Within r2SCAN, tetragonal Au1 Rh5 Zn4 (P4/mmm, no. 123) is found to have a conventional cell volume of 138.2 Å³, a number of atoms in the cell of 10 and a volume per atom of 13.82 Å³. Sc2Os3Ge (R-3m) was studied in r2SCAN, where its unit-cell volume (hexagonal axes, Z = 3) equals 297.4 Å³ and its volume per atom equals 16.52 Å³. Within PBEsol, alpha′-Ag3In (Pm-3m) is found to have a unit cell volume of 70.86 Å³ and a number of atoms in the cell of 4. Within HSE06, tetragonal Cu1 Pt1 Ti1 (P4/nmm, no. 129) is found to have a unit-cell volume of 87.54 Å³ and a number of formula units Z of 2. Within r²SCAN+rVV10, NiBiSe (Pmn21) is found to have a unit cell volume (Z = 2) of 122.6 Å³ and a volume per atom of 20.43 Å³. rhombohedral Cl6 Cr1 W1 (R3, no. 146) was studied in r²SCAN+U, where its cell volume V (hexagonal axes) equals 549.4 Å³ and its number of formula units Z equals 3. MgInAlO4 (Imma) was studied in r²SCAN+rVV10, where its volume of the unit cell equals 301.0 Å³ and its number of formula units Z equals 4. Within PBEsol, NbNi2Si3 (Cm) (remark: doubtful: it relaxed to a cell whose proportions differ from the given one's by over 8%) is found to have a volume of the conventional unit cell (Z = 2) of 167.2 Å³. Within LDA, trigonal Ba1 O6 Os1 Sb1 (P312, no. 149) (remark: doubtful) is found to have a unit-cell volume (Z = 1) of 134.9 Å³ and a volume per atom of 14.99 Å³. Within r2SCAN, MgCd3Te4 (Pmm2) is found to have a cell volume (8 atoms) of 279.0 Å³ and a volume per atom of 34.87 Å³. A-La2O3 was studied in PET-OMat-S (machine-learned potential), where its conventional cell volume (5 atoms) equals 82.96 Å³ and its volume per atom equals 16.59 Å³. Within r²SCAN+rVV10, KGaOS (Cmcm) is found to have a unit cell volume of 300.5 Å³ and a number of atoms in the cell of 16. Within r2SCAN, Y3Si (Pnma) is found to have a unit-cell volume of 449.1 Å³, a number of formula units Z of 4 and a volume per atom of 28.07 Å³. SrCaAu2Sb2 (Cm) was studied in HSE06, where its cell volume V equals 331.6 Å³ and its number of formula units Z equals 2. Within rev-vdW-DF2, NbTe2IBr (P-1) is found to have a volume of the conventional unit cell of 318.5 Å³ and a number of formula units Z of 2. WMoC (Pna21) was studied in MACE-MPA-0 (machine-learned potential), where its cell volume V (Z = 4) equals 151.1 Å³. Within rev-vdW-DF2, Ca5Se2I6 (C2/m) is found to have a unit cell volume (Z = 2) of 956.3 Å³. Within revPBE+D3, monoclinic Cs2 P2 Se6 Sn1 (P21/c, no. 14) is found to have a conventional cell volume (Z = 4) of 1430 Å³. Cd3In2SiO8 (Cm) was studied in LDA, where its cell volume V (Z = 2) equals 354.7 Å³. Within r²SCAN+rVV10, tetragonal Hg4 Mg1 Te5 (I-4m2, no. 119) is found to have a conventional cell volume of 689.0 Å³ and a number of formula units Z of 2. Within r2SCAN, orthorhombic Au3 Bi1 Sr2 (Fmmm, no. 69) is found to have a unit-cell volume of 1332 Å³ and a number of atoms in the cell of 48. Within LAK, BaB6 (Pm-3m) is found to have a cell volume V (7 atoms) of 79.03 Å³ and a volume per atom of 11.29 Å³. Within BLYP, Pt3Ag (Pm-3m) is found to have a unit cell volume (Z = 1) of 68.27 Å³. SrTeSe3 (Pnma) was studied in r²SCAN+rVV10, where its volume of the conventional unit cell (20 atoms) equals 538.8 Å³.